First-principles data

r2SCAN+rVV10 shifted to the HSE06 gap run on C26H31NO4 in P1 finished: direct absorption onset at α = 1 μm⁻¹ = 4.54 eV, calculated optical absorption onset relative to Eg = 0.02 eV, direct absorption onset at α = 10 μm⁻¹ = 5.04 eV, α_dir(589 nm) = 0.00 per μm, maximum theoretical PV efficiency for a 0.5-micrometer-thick absorber (direct absorption only) = 0.0 %
r2SCAN+rVV10 shifted to the HSE06 gap run on Ba2GdGaS5 in P-1 finished: direct absorption onset at α = 1 μm⁻¹ = 3.70 eV, calculated optical absorption onset relative to Eg = 0.73 eV, direct absorption onset at α = 10 μm⁻¹ = 4.05 eV, α_dir(589 nm) = 0.00 per μm, maximum theoretical PV efficiency for a 0.5-micrometer-thick absorber (direct absorption only) = 0.7 %
r2SCAN+rVV10 shifted to the HSE06 gap run on C5H6BrClN4 in C2/c finished: direct absorption onset at α = 1 μm⁻¹ = 4.33 eV, calculated optical absorption onset relative to Eg = 0.01 eV, direct absorption onset at α = 10 μm⁻¹ = 4.38 eV, α_dir(589 nm) = 0.00 per μm, maximum theoretical PV efficiency for a 0.5-micrometer-thick absorber (direct absorption only) = 0.0 %
r2SCAN+rVV10 shifted to the HSE06 gap run on Li2SeBr6 in P-31m finished: direct absorption onset at α = 1 μm⁻¹ = 3.00 eV, calculated optical absorption onset relative to Eg = 0.02 eV, direct absorption onset at α = 10 μm⁻¹ = 3.02 eV, α_dir(589 nm) = 0.00 per μm, maximum theoretical PV efficiency for a 0.5-micrometer-thick absorber (direct absorption only) = 4.6 %
r2SCAN+U shifted to the HSE06 gap run on CoLi2P2O7 in C2/c finished: direct absorption onset at α = 1 μm⁻¹ = 5.52 eV, calculated optical absorption onset relative to Eg = 0.79 eV, direct absorption onset at α = 10 μm⁻¹ = 5.58 eV, α_dir(589 nm) = 0.00 per μm, maximum theoretical PV efficiency for a 0.5-micrometer-thick absorber (direct absorption only) = 0.0 %
r2SCAN shifted to the HSE06 gap run on K3PtIn3O8 in R-3m finished: direct absorption onset at α = 1 μm⁻¹ = 4.14 eV, calculated optical absorption onset relative to Eg = 0.51 eV, direct absorption onset at α = 10 μm⁻¹ = 4.95 eV, α_dir(589 nm) = 0.00 per μm, maximum theoretical PV efficiency for a 0.5-micrometer-thick absorber (direct absorption only) = 0.1 %
r2SCAN+rVV10 shifted to the HSE06 gap run on Ag(NH3)2F·2NH3 in Pnna finished: direct absorption onset at α = 1 μm⁻¹ = 4.75 eV, calculated optical absorption onset relative to Eg = 0.30 eV, direct absorption onset at α = 10 μm⁻¹ = 5.31 eV, α_dir(589 nm) = 0.00 per μm, maximum theoretical PV efficiency for a 0.5-micrometer-thick absorber (direct absorption only) = 0.0 %
r2SCAN shifted to the HSE06 gap run on CdSmB5O10 in P21/c (remark: 4f levels left out) finished: direct absorption onset at α = 1 μm⁻¹ = 6.99 eV, calculated optical absorption onset relative to Eg = 0.44 eV, direct absorption onset at α = 10 μm⁻¹ = 7.67 eV, α_dir(589 nm) = 0.00 per μm, maximum theoretical PV efficiency for a 0.5-micrometer-thick absorber (direct absorption only) = 0.0 %
r2SCAN shifted to the HSE06 gap run on calcium aluminum nitride (Ca3Al2N4) in Pnnm finished: direct absorption onset at α = 1 μm⁻¹ = 3.46 eV, calculated optical absorption onset relative to Eg = 0.60 eV, direct absorption onset at α = 10 μm⁻¹ = 4.01 eV, α_dir(589 nm) = 0.00 per μm, maximum theoretical PV efficiency for a 0.5-micrometer-thick absorber (direct absorption only) = 1.9 %
r2SCAN+rVV10 shifted to the HSE06 gap run on C12H16Cl2MnN2O3 in P-1 finished: direct absorption onset at α = 1 μm⁻¹ = 3.98 eV, calculated optical absorption onset relative to Eg = 0.17 eV, direct absorption onset at α = 10 μm⁻¹ = 5.77 eV, α_dir(589 nm) = 0.00 per μm, maximum theoretical PV efficiency for a 0.5-micrometer-thick absorber (direct absorption only) = 0.1 %
r2SCAN shifted to the HSE06 gap run on sodium hexachloropalladate in P21/c finished: direct absorption onset at α = 1 μm⁻¹ = 2.84 eV, calculated optical absorption onset relative to Eg = 0.12 eV, direct absorption onset at α = 10 μm⁻¹ = 2.96 eV, α_dir(589 nm) = 0.00 per μm, maximum theoretical PV efficiency for a 0.5-micrometer-thick absorber (direct absorption only) = 6.4 %
r2SCAN+U+rVV10 shifted to the HSE06 gap run on NiN2H6Br2 in C2/m finished: direct absorption onset at α = 1 μm⁻¹ = 3.89 eV, calculated optical absorption onset relative to Eg = 0.04 eV, direct absorption onset at α = 10 μm⁻¹ = 4.64 eV, α_dir(589 nm) = 0.00 per μm, maximum theoretical PV efficiency for a 0.5-micrometer-thick absorber (direct absorption only) = 0.1 %
r2SCAN shifted to the HSE06 gap run on LaH(CN2) in P21/m finished: direct absorption onset at α = 1 μm⁻¹ = 4.35 eV, calculated optical absorption onset relative to Eg = 0.22 eV, direct absorption onset at α = 10 μm⁻¹ = 4.56 eV, α_dir(589 nm) = 0.00 per μm, maximum theoretical PV efficiency for a 0.5-micrometer-thick absorber (direct absorption only) = 0.0 %
r2SCAN shifted to the HSE06 gap run on rubidium titanium oxide (Rb4TiO4) in P-1 finished: direct absorption onset at α = 1 μm⁻¹ = 5.20 eV, calculated optical absorption onset relative to Eg = 0.89 eV, direct absorption onset at α = 10 μm⁻¹ = 6.11 eV, α_dir(589 nm) = 0.00 per μm, maximum theoretical PV efficiency for a 0.5-micrometer-thick absorber (direct absorption only) = 0.0 %
r2SCAN+rVV10 shifted to the HSE06 gap run on C11H13N5O5 in P1 finished: direct absorption onset at α = 1 μm⁻¹ = 4.06 eV, calculated optical absorption onset relative to Eg = 0.00 eV, direct absorption onset at α = 10 μm⁻¹ = 4.47 eV, α_dir(589 nm) = 0.00 per μm, maximum theoretical PV efficiency for a 0.5-micrometer-thick absorber (direct absorption only) = 0.0 %
r2SCAN+U shifted to the HSE06 gap run on RaMnS2O8 in C2/m finished: direct absorption onset at α = 1 μm⁻¹ = 6.59 eV, calculated optical absorption onset relative to Eg = 0.90 eV, direct absorption onset at α = 10 μm⁻¹ = 7.94 eV, α_dir(589 nm) = 0.00 per μm, maximum theoretical PV efficiency for a 0.5-micrometer-thick absorber (direct absorption only) = 0.0 %